formula  space group  method  remark  result
ordered Ga$_{0.5}$Al$_{0.5}$P  C2/m  hybrid DFT (HSE06)  -  unit cell volume (16 atoms) 332.8 Å³; volume per atom 20.80 Å³
SbF3  Cm  PBE+D3  -  cell volume V (Z = 6) 398.6 Å³
rubidium aluminium molybdate  P$\bar{3}$m1  DFT-PBEsol  -  cell volume V (Z = 1) 200.9 Å³
Ag2GeS3  Cmc21  DFT (r2SCAN)  -  volume of the unit cell 536.6 Å³; number of atoms in the cell 24; volume per atom 22.36 Å³
copper indium ditelluride  Pmn2$_{1}$  DFT-PBEsol  -  unit cell volume 237.2 Å³; number of formula units Z 2
ScZn2Ga  Cm  DFT (r2SCAN)  -  unit cell volume (Z = 36) 2418 Å³
SnSTe  F$\bar{4}$3m  mBEEF  -  unit-cell volume (Z = 16) 1411 Å³
PbTiBr6  R-3  r2SCAN+rVV10  -  volume of the unit cell (hexagonal axes, Z = 3) 765.6 Å³
caesium manganese bromide  P6$_{3}$/mmc  PET-OMat-S (machine-learned potential)  not the ground state  conventional cell volume (10 atoms) 350.3 Å³; volume per atom 35.03 Å³
Pt$_{2}$Li$_{2}$As  C2/c  DFT (r2SCAN)  -  unit cell volume 339.4 Å³; number of formula units Z 4
scheelite-type BaMoO4  I41/a  hybrid DFT (HSE06)  -  unit cell volume 404.9 Å³; number of formula units Z 4
Hg5S3Te2  I-4m2  DFT (LDA)  -  unit cell volume 563.9 Å³; number of formula units Z 2
Na$_{2}$CsH$_{2}$F  Immm  PET-MAD-S 1.6 (machine-learned potential)  doubtful: it relaxed to a cell whose proportions differ from the given one's by over 8%  unit cell volume 221.2 Å³; number of atoms in the cell 12
CuNi$_{4}$La$_{2}$Ge$_{3}$  P$\bar{4}$m2  DFT (r2SCAN)  -  unit cell volume 168.0 Å³; number of atoms in the cell 10
RuTi$_{2}$  P$\bar{3}$m1  MACE-MPA-0 (machine-learned potential)  -  cell volume 90.54 Å³; number of formula units Z 2; volume per atom 15.09 Å³
Ru$_{2}$P$_{2}$O$_{7}$  P$\bar{3}$1m  DFT (r2SCAN)  -  unit cell volume 137.2 Å³; number of atoms in the cell 11
Ag$_{3}$Ti$_{2}$  I4/mmm  DFT (r2SCAN)  -  unit cell volume 171.8 Å³; number of formula units Z 2
BeLi$_{2}$SbH  R3m  hybrid DFT (HSE06)  -  unit-cell volume (hexagonal axes, Z = 3) 228.3 Å³
MgSc4C2S  P-6m2  DFT-PBEsol  -  cell volume V 137.1 Å³; number of atoms in the cell 8; volume per atom 17.14 Å³
Al$_{8}$CoSc$_{2}$  P4/mmm  DFT (r2SCAN)  -  cell volume V 179.6 Å³; number of atoms in the cell 11
Cu$_{2}$RuTi  P4/mmm  DFT (LDA)  -  volume of the conventional unit cell 49.24 Å³; number of atoms in the cell 4
ZnLi$_{2}$GeS$_{2}$Se$_{2}$  Fmm2  DFT-PBEsol  -  unit cell volume (32 atoms) 671.5 Å³
rocksalt stannous sulfide  Fm$\bar{3}$m  DFT (r2SCAN)  -  unit-cell volume 196.1 Å³; number of atoms in the cell 8
CoZnLiF$_{6}$  P4$_{2}$nm  r2SCAN+U  -  conventional cell volume 194.4 Å³; number of atoms in the cell 18
NiAs-type SnIr  P6$_{3}$/mmc  hybrid DFT (HSE06)  -  unit-cell volume (4 atoms) 76.84 Å³
Cu$_{3}$Pd$_{5}$  P6$_{3}$/mcm  DFT-PBEsol  -  unit-cell volume (16 atoms) 220.9 Å³
rhombohedral lanthanum tungsten nitride  -  DFT (r2SCAN)  -  cell volume V (hexagonal axes, 30 atoms) 389.1 Å³; volume per atom 12.97 Å³
CsGeB$_{3}$O$_{7}$  Pna2$_{1}$  rev-vdW-DF2  -  unit cell volume (48 atoms) 657.1 Å³; volume per atom 13.69 Å³
ZnMgSiGeO$_{6}$  R3  DFT-PBE  -  volume of the unit cell (hexagonal axes) 291.8 Å³; number of formula units Z 3
NbZrSr$_{2}$O$_{6}$  P4/mmm  revPBE  -  unit cell volume 142.2 Å³; number of atoms in the cell 10
ZnMg$_{2}$N$_{2}$  I4/mmm  DFT (r2SCAN)  -  cell volume V 118.7 Å³; number of formula units Z 2
Zr2AgAuIn4  Amm2  DFT-PBEsol  -  unit-cell volume (16 atoms) 324.3 Å³